Simulation summary

| compound | symmetry | theory | lowest barrier to long-range interstitial Cu migration with the HSE06 hybrid functional [eV] |
|---|---|---|---|
| rhombohedral BiFeO3 | R3c | HSE06 (on a learned potential's structures, which DFT didn't relax again where its forces were small, with any size correction from that potential's own relaxations, and in HSE06's lattice) | 0.842 |